First-principles data

Compound & Space group & Functional & Remark & Result & lab value \\
\hline
YRbSi$_{2}$O$_{6}$ & No. 15 & r2SCAN & - & energy above hull 22 meV/atom; cohesive energy 6.26 eV/atom; density 4.00 g/cm³ & - \\
C26H10F2N4S2 & P-1 & r2SCAN+rVV10 & - & energy above hull 371 meV/atom; cohesive energy 5.62 eV/atom; density 1.67 g/cm³ & - \\
Cu2ZnSiS4 & Pc & r2SCAN & - & energy above hull 0.0 meV/atom; cohesive energy 3.90 eV/atom; density 4.04 g/cm³ & Cu2ZnSiS4 (orthorhombic, Pmn21): density 3.964 g/cm³ (calculated from X-ray cell) \\
GdTmAg2O4 & P-3m1 & r2SCAN & 4f levels left out & energy above hull 13 meV/atom; density 7.65 g/cm³; net moment without the 4f moments of Tm 0.00 μB per formula unit & - \\